Crystal & Symmetry & Method & Remark & Total spin moment per formula unit [μB] \\
\hline
CaFeO$_2$Cl & No. 12 & HSE03 & not the ground state & 5.0 \\
Ag$_2$HgSeBr$_2$ & No. 36 & r2SCAN+rVV10 & - & 0.00 \\
ScPd$_2$Co & No. 123 & SCAN+rVV10 & - & 1.71 \\
Ru$_2$Ir$_2$Co & No. 160 & SOGGA & another spin order may be lower & 1.54 \\